{"formula": "Mg₄VN₄", "sg": "P-1", "xc": "DFT-r2SCAN", "electron DOS mass m_de [m0]": 7.1, "N_C (300 K) [cm^-3]": 4.7e+20, "energy offset of the next same-spin conduction band [eV]": 0.01, "hole effective mass [m0]": 3.5, "valence-band density-of-states effective mass [m0]": 6.6, "hole effective density of states (Nv) at 300 K [cm^-3]": 4.2e+20}
{"formula": "K₅Pa₃Se₈", "sg": "R-3m", "xc": "r2SCAN+rVV10", "electron DOS mass m_de [m0]": 8.0, "N_C (300 K) [cm^-3]": 5.7e+20, "energy offset of the next same-spin conduction band [eV]": 0.00, "valence-band density-of-states effective mass [m0]": 14, "hole effective density of states (Nv) at 300 K [cm^-3]": 1.4e+21, "energy separation to the next valence band of the same spin [eV]": 0.02}
{"formula": "Li₃Tl₃PdO₈", "sg": "R-3m", "xc": "DFT-r2SCAN", "electron DOS mass m_de [m0]": 0.45, "N_C (300 K) [cm^-3]": 7.7e+18, "spacing of the two lowest CBs [eV]": 1.35, "hole effective mass [m0]": 2.4, "valence-band density-of-states effective mass [m0]": 3.4, "hole effective density of states (Nv) at 300 K [cm^-3]": 1.6e+20}
{"formula": "C₁₈H₁₁IN₂O", "sg": "P-1", "xc": "r2SCAN+rVV10", "electron DOS mass m_de [m0]": 7.7, "N_C (300 K) [cm^-3]": 5.4e+20, "spacing of the two lowest CBs [eV]": 0.11, "hole effective mass [m0]": 5.2, "valence-band density-of-states effective mass [m0]": 5.5, "hole effective density of states (Nv) at 300 K [cm^-3]": 3.2e+20}